Compound  Symmetry  Functional  Result
Sc₈IrGa₂  C2/m, monoclinic  r2SCAN  unit-cell volume 464.0 Å³; number of atoms in the cell 22
Mo₄IrRhNi₂  P4/mmm, tetragonal  HSE06  unit-cell volume (8 atoms) 108.8 Å³; volume per atom 13.60 Å³
Zn₂TcO₄  Imm2, orthorhombic  r2SCAN  unit cell volume 306.6 Å³; number of formula units Z 4; volume per atom 10.95 Å³
KAgTe  P6̄2m, hexagonal  PBEsol  unit cell volume (Z = 3) 242.1 Å³